First-principles data

BaPtSeO6 in P312 was studied in PBEsol, where its unit-cell volume equals 128.8 Å³, its number of atoms in the cell equals 9 and its volume per atom equals 14.31 Å³.
tetragonal NaGaSnO4 in I-4 was studied in HSE06, where its volume of the conventional unit cell (Z = 2) equals 228.2 Å³.
hexagonal Nb2Fe3Sn in P6_3/mmc was studied in r2SCAN, where its unit-cell volume (12 atoms) equals 182.5 Å³.
tetragonal BaMnZnAs2 in I-4m2 was studied in r2SCAN, where its unit-cell volume (10 atoms) equals 232.3 Å³.
Ba4As2O in I4mm was studied in r2SCAN+rVV10, where its unit cell volume equals 455.0 Å³ and its number of atoms in the cell equals 14.
Within r2SCAN, cubic CSi7 in P-43m is found to have a unit cell volume (8 atoms) of 138.1 Å³.
Within PET-MAD-S 1.6 (machine-learned potential), orthorhombic BAl3Sb4 in Amm2 is found to have a unit cell volume of 424.1 Å³ and a number of atoms in the cell of 16.
Within PET-OMat-S (machine-learned potential), monoclinic Hf6Al2PN in C2/m is found to have a unit cell volume (20 atoms) of 366.9 Å³ and a volume per atom of 18.35 Å³.